Computed values

Calculations on V₂Ni₂Ga in Cmmm with DFT-r2SCAN yield a bulk modulus K of 167 GPa.
Calculations on Y3Mg3Rh2Pt in P-62m with DFT-r2SCAN yield a bulk modulus K of 87 GPa.
Calculations on Ag2InAlTe4 in I-4 with r²SCAN+rVV10 yield a bulk modulus K of 47 GPa.
With DFT-r2SCAN, we obtain for WMo₂O₈ in P3̄m1 a bulk modulus K of 43 GPa.
With r²SCAN+U, we obtain for Y₂V₂O₇ in P1̄ a bulk modulus K of 114 GPa.
Calculations on TaW₂MoB₄ in Pmm2 with DFT-r2SCAN yield a bulk modulus K of 335 GPa.
Calculations on Y₄Ga₂O in I4/mmm with r²SCAN+rVV10 yield a bulk modulus K of 79 GPa.
Calculations on Mg₂YCu₉ in R3̄m with PET-OMat-S (machine-learned potential) yield a bulk modulus K of 99 GPa.
With r²SCAN+rVV10, we obtain for Be2AsN3 in Cmc21 a bulk modulus K of 206 GPa.
With DFT-r2SCAN, we obtain for Ba9Zn4N in I4/m a bulk modulus K of 17 GPa.
Calculations on B2Al3N4P in I-4m2 with PET-OMAD-S (machine-learned potential) yield a bulk modulus K of 199 GPa.
Calculations on ZrNbGe in I4/mmm with DFT-r2SCAN yield a bulk modulus K of 152 GPa.
Calculations on CsZn₂HP₂O₈ in Cmce with DFT-r2SCAN yield a bulk modulus K of 43 GPa.
With DFT-r2SCAN, we obtain for MgPdAgZn in F4̄3m a bulk modulus K of 108 GPa.
With SevenNet-0 (machine-learned potential), we obtain for CuIn₂Bi in R3m a bulk modulus K of 48 GPa.
Calculations on SrPtZn in P6̄m2 with DFT-r2SCAN yield a bulk modulus K of 65 GPa.